Ca3IrAl3Si2 (P-62m) by DFT (r2SCAN) -> average Bader volume per Ca atom 13.2 Å³, average Bader volume per Ir atom 38.9 Å³, average Bader volume per Al atom 11.2 Å³, average Bader volume per Si atom 33.0 Å³
tetragonal Sn2PdRhSr (I-4m2, tetragonal) by DFT (r2SCAN) -> average Bader volume per Sr atom 19.9 Å³, average Bader volume per Rh atom 23.7 Å³, average Bader volume per Pd atom 22.9 Å³, average Bader volume per Sn atom 25.2 Å³
monoclinic Tl3Fr2Br5 (C2/m, monoclinic) by r2SCAN+rVV10 -> average Bader volume per Fr atom 44.5 Å³, average Bader volume per Tl atom 34.6 Å³, average Bader volume per Br atom 42.4 Å³
trigonal Pt2RhYSi2 (P-3m1, trigonal) by DFT (r2SCAN) -> average Bader volume per Y atom 14.7 Å³, average Bader volume per Rh atom 15.0 Å³, average Bader volume per Pt atom 24.0 Å³, average Bader volume per Si atom 10.9 Å³